r2SCAN+U gives MgCoO2 [I-42d] a density of 4.02 g/cm³. Experimentally, BeSe (F-43m) has a smallest direct gap of 5.5 eV (zincblende, direct gap at zone centre). rSCAN predicts that zinc-blende BeSe has a calculated smallest direct gap of 5.011 eV. LDA gives BiAlO3 [R3m, no. 160] (remark: doubtful: it includes the strain energy of another functional's geometry) an energy relative to the R3c structure of 9.21 meV/atom. r2SCAN gives Fe3IrO6 [Pc, no. 7] a density of 7.38 g/cm³, an energy above competing phases of 77 meV/atom and a cohesive energy of 5.22 eV/atom. In experiments on unstrained Na2CO3 (C2/m), the refractive index is 1.535 (powder). PBE predicts that Na2CO3 [C2/m, no. 12] (+1.2% biaxial strain in the (001) plane) has a lowest optical phonon at the zone centre (negative if imaginary) of -82.10 cm⁻¹, a mean electronic relative permittivity of 2.320 and a long-wavelength refractive index (mean over directions) of 1.523. HSE06@PBE gives HfZrO4 [P2_1/c, no. 14] a calculated smallest direct gap of 5.687 eV. As measured, CsH (Fm-3m) has a bulk modulus of 8 GPa (NaCl structure). revTPSS predicts that rock-salt CsH has a bulk modulus of 14 GPa. r2SCAN gives MoH [P63/mmc] a magnetic moment of 0.00 μB per atom. r2SCAN predicts that TiV2C3 [P-3m1, no. 164] has a bulk modulus of 302 GPa. r2SCAN predicts that ScMg2 [Fd-3m, no. 227] has a calculated band gap of 0.00 eV. r2SCAN+rVV10 gives Rb2NiC2 [P-3m1, no. 164] a density of 3.48 g/cm³, an energy above competing phases of 124 meV/atom and a cohesive energy of 4.30 eV/atom. r2SCAN+U predicts that RbKCoO3 [Ama2] has a volume of 18.9 Å³ per atom.